When Mg12Sc [I4/mmm] is calculated with DFT-r2SCAN, the hyperbolic bandwidth is 0.00 eV and the mean interband ε″ (800–2500 nm) is 64.

We ran DFT-r2SCAN on ZnCuS2 [P-4m2] and found that its light transmittance τ_v of a 10 nm layer is 87 %, its hyperbolic bandwidth is 0.00 eV and its mean interband ε″ (800–2500 nm) is 9.1.

When Pd2MnSc [P4/mmm] is calculated with r²SCAN + spin-orbit coupling, the MAE per unit volume is 0.89 MJ/m³ and the magnetocrystalline anisotropy energy is 0.36 meV per magnetic atom.

We ran r²SCAN+rVV10 on MgAg3Cl8 [C2/m] and found that its orbital-resolved DOS at E_F for Ag 4d (eV⁻¹ per Ag atom) is 0.51 and its orbital-resolved DOS at E_F for Cl 3p (eV⁻¹ per Cl atom) is 0.37.

We ran r²SCAN+rVV10 on Fm-3m ZrO2(111), distorted by relaxation, on P63/mmc Ru(0001) (remark: this method missed its lab check) and found that its out-of-plane ε_∞ of the film is 5.19.

We ran DFT (LDA) on Sb6O8S [R-3] and found that its directionally averaged hole effective mass (harmonic mean) is 0.982 m₀.

When EuNaSiO4 [Pnma] is calculated with DFT-r2SCAN, the on-site magnetic moment m_Eu is 5.92 Bohr magnetons.

We ran DFT-PBEsol on SrCr2NiF8 [Cmmm] and found that its frequency of the lowest Γ-point optical mode (negative values denote imaginary frequencies) is -191.3 cm^-1.

We ran HSE06+D3(BJ) on a substitutional Br impurity at the Se site (Br_Se) (site 5 of 5) in TiHf2SSe5 [Cm] (1 out of 15) and found that its calculated largest eigenvalue gap in the neighborhood of the Fermi level is 0.792 eV and its calculated gap between the highest occupied and lowest unoccupied levels is 0.000 eV.

We ran DFT-r2SCAN on AlTcSi [P4/nmm] and found that its ΔH_f is -0.68 eV/atom.

When PaBe2Rb3O6 [P-3m1] is calculated with r²SCAN + spin-orbit coupling, the r2SCAN gap with SOC is 3.32 eV.

We ran r²SCAN with HSE06 band edges on an interstitial H atom (H_i) in MgAg2SiSe3S [Cm] (at the allowed chemical potentials that minimize its formation energy) and found that its charge-state +1 formation energy (E_F at the VB maximum) is 0.72 eV, its charge-state 0 formation energy (E_F at the VB maximum) is 2.58 eV and its charge-state -1 formation energy (E_F at the VB maximum) is 2.93 eV.

When W2AlFeO8 [P-1] is calculated with r²SCAN+U, the electron effective mass m_n* (density of states) is 18 m₀, the electron effective density of states (Nc) at room temperature is 1.9e+21 cm⁻³, the gap to the next-higher conduction band in the same spin channel is 0.00 eV, the hole effective mass m_p* is 14 m₀, the density-of-states mass m_d* for holes is 14 m₀ and the N_v at room temperature is 1.3e+21 cm⁻³.

We ran DFT-HSE06 on a substitutional Gd impurity at the Ca site (Gd_Ca) in WCaO4 [I4_1/a] (remark: further charges may be stable; 4f levels left out) and found that its transition level ε(0/+) measured from the VBM is 4.91 eV and its transition level ε(0/+) measured down from the CBM is 0.77 eV.

When Ga2CaSiP3N [Cm] is calculated with r²SCAN+D4 (remark: doubtful: it includes the strain energy of another functional's geometry), the energy of mixing ΔE_mix (reference states: CaGa2SiN4 and CaGa2SiP4, both in space group I-42m) is 25.68 meV per atom.

When Ba3SnI2 [C2/m] is calculated with r²SCAN+rVV10, the shortest Ba–Sn distance is 3.39 Å and the shortest Ba–I distance is 3.56 Å.

We ran DFT-r2SCAN on Al7Ga4Y3 [C2/m] and found that its Al 3p PDOS per atom integrated over occupied states is 2.0 and its barycentre of the filled part of the Al 3p band referenced to the Fermi energy is -4.20 eV.

We ran DFT-r2SCAN on the (100) surface of CrP2 [C2/m] (7.1 Å film) and found that its N(E) within ~0.2 eV of E_F is 0.479 states/eV per atom.

We ran DFT-r2SCAN on Ir2Zn3Al8 [Cmmm] and found that its Fermi-level density of states g(E_F) in the presence of SOC is 0.33 per eV per atom and its cohesive energy with SOC is 3.93 eV/atom.

We ran DFT-HSE06 on He migration by the interstitial mechanism in WS2 [P63/mmc] (bulk 2H, charge 0) and found that its E_mig within the (0 0 1) plane is 0.87 eV.

We ran DFT-HSE06 on MnF3 [Pm-3m] and found that its maximum absolute local magnetic moment on Mn (atomic-sphere integration) is 3.48 Bohr magnetons. In the lab, MnF3 (monoclinic, C2/c) shows an ordered moment of 4 μB (for Mn, neutron diffraction).

When CoGaCrO4 [P4122] is calculated with r²SCAN+U, the ΔH_f is -2.04 eV/atom.

We ran DFT-r2SCAN on PtMgCuO4 [Imma] and found that its percent change in lattice parameter a per 1% change in volume is 0.48, its percentage b-axis strain at 1% volumetric strain is 0.27 and its % change in c per 1% change in cell volume is 0.25.

When CaZrPd2 [P4/mmm] is calculated with AM05, the N(E) within ~0.2 eV of E_F is 0.637 states/eV per atom.

When ScCuZnAl [F-43m] is calculated with DFT (LDA), the N(E) within ~0.2 eV of E_F is 0.279 states/eV per atom and the ⟨v_F⟩ is 8.161 10⁵ m/s.

When Al5AgTa2 [P4/mmm] is calculated with DFT-HSE06, the volume is 16.3 Å³ per atom.

We ran HSE12 on Cs2KCuF6 [Fm-3m] (-1.6% biaxial strain in the (111) plane) and found that its frequency of the lowest Γ-point optical mode (negative values denote imaginary frequencies) is 63.41 cm^-1.

When SnRb2SbH [P2_1/m] is calculated with r²SCAN+rVV10, the E above hull is 0.0 meV per atom, the cohesive energy E_c is 2.47 eV/atom, the crystallographic density D_x is 3.99 g/cm3 and the E_form (SOC) is -0.423 eV/atom.

We ran DFT-r2SCAN on La3Pt8In [R3m] and found that its real part of the relative permittivity at 633 nm is 6.1 and its Im(ε) at 633 nm is 22.

We ran r²SCAN + spin-orbit coupling on ScBeRbSe3 [Cmcm] and found that its magnitude of the valence-band spin splitting is 0.00 meV, its spin-splitting parameter α of the valence band is 0.00 eV Å, its conduction-band spin splitting is 0.00 meV and its conduction-band spin-splitting coefficient α is 0.00 eV Å.

We ran DFT-r2SCAN on ZnLiNaP2O7 [C222_1] and found that its Bader partial charge averaged over Na sites is 0.91 e, its Bader partial charge averaged over Li sites is 0.90 e, its Bader partial charge averaged over Zn sites is 1.40 e, its Bader partial charge averaged over P sites is 3.86 e and its Bader partial charge averaged over O sites is -1.56 e.

We ran r²SCAN with HSE06 band edges on the N self-interstitial (N_i) in Ge2ON2 [Cmc2_1] (reservoirs: phases into which the host would decompose) (remark: further charges may be stable) and found that its charge-state +3 formation energy (E_F at the VB maximum) is 0.48 eV, its charge-state +2 formation energy (E_F at the VB maximum) is 1.46 eV, its charge-state +1 formation energy (E_F at the VB maximum) is 2.41 eV, its charge-state 0 formation energy (E_F at the VB maximum) is 3.58 eV, its charge-state -1 formation energy (E_F at the VB maximum) is 7.35 eV and its charge-state -2 formation energy (E_F at the VB maximum) is 11.38 eV.